Computed values

Calculations on a substitutional scandium impurity at the calcium site in fluorite calcium fluoride with HSE06 yield a zero phonon line (hole capture at charge 0) of 7.58 eV, a relaxation energy (hole capture at charge 0) of 1.80 eV, a mean phonon energy (hole capture at charge 0) of 49 meV, a lower bound on the Huang Rhys factor (hole capture at charge 0) of 36.6, a classical barrier to nonradiative capture (hole capture at charge 0) of 4.64 eV and an emission peak if radiative (hole capture at charge 0) of 5.78 eV.